Task: estimate the r2SCAN+DMFT at 600 K with U = 6.6 eV, J = 1 eV and a fixed double counting result for Ir3Fe2 (#139) (u: 6.6, j: 1.0, double counting: fixed, kelvin: 600).
Answer: magnetic ions' share of the states at the poorer edge of the gap by DMFT, taken as 0 if there is no gap or a wide band sets it 0.00 %

Task: estimate the r2SCAN+DMFT at 600 K with J = 1 eV and a fixed double counting result for CoFeB (#69) (j: 1.0, double counting: fixed, bands: r2scan, kelvin: 600).
Answer: magnetic ions' share of the states at the poorer edge of the gap by DMFT, taken as 0 if there is no gap or a wide band sets it 0.00 %

Q: What does PBEsol+DMFT at 600 K with a fixed double counting give for eta-trimanganese dinitride (#139)?
A: The magnetic ions' share of the states at the poorer edge of the gap by DMFT, taken as 0 if there is no gap or a wide band sets it is 0.00 %.